{"compound": "matlockite-type BaFI", "space_group": "#129", "method": "r2SCAN", "volume of the unit cell (6 atoms) [Å³]": 176.2}